Computed values

YO3 [Cmcm] by DFT (r2SCAN) → unit cell volume (Z = 4) 182.7 Å³
Pb2SrBaO6 [Imm2] by HISS → unit cell volume 294.8 Å³, number of formula units Z 2
CaF2-type NiSi2 by DFT (PBE) → unit cell volume 161.4 Å³, number of atoms in the cell 12
Sc2ZnSnN4 [Pm] by DFT (PBEsol) → unit cell volume (8 atoms) 110.4 Å³, volume per atom 13.80 Å³